| Formula | Symmetry | Method | Distance to the convex hull [meV atom⁻¹] | Atomization energy per atom [eV per atom] | Mass density [g cm⁻³] | measured |
|---|---|---|---|---|---|---|
| Fe3Se4 (triiron tetraselenide) | I41 | r²SCAN | 112 | 3.75 | 4.42 | Fe3Se4 (monoclinic, pseudo NiAs type, C2/m): density = 6.52 g/cm³ (powder, 293 K, X-ray density from cell, neutron diffraction) |